When Nb2SeS (Cm) is calculated with PBEsol+DMFT, the Sommerfeld coefficient γ is 7.436 mJ/(mol K²).